First-principles data

compound; symmetry; functional; maximum acousto-optic figure of merit M2 for longitudinal waves [10⁻¹⁵ s³/kg]; largest Brillouin scattering figure of merit n⁷p²/ρv [10⁻⁹ m² s/kg]; pressure derivative of the average refractive index (dn/dP) [10⁻³ per GPa]; maximum stress-optic coefficient [per TPa]
MgGeP2; I-42d; r2SCAN+rVV10; 15.33; 70.2; -7.01; 32.7
Cd1 Te2 Zn1; I-42d, No. 122; r2SCAN+rVV10; 17.19; 26.8; -5.70; 41.7